First-principles data

Compound & Symmetry & Case & Theory & Result \\
\hline
Mg2NiAg & Fm-3m & - & WC & density of states within about 0.2 eV of the Fermi energy 0.432 states/eV per atom; mean Fermi speed 7.877 10⁵ m/s \\
CsRbO2Cl & Cm & (010) surface, 4.9 Å film & PBEsol & density of states within about 0.2 eV of the Fermi energy 2.042 states/eV per atom \\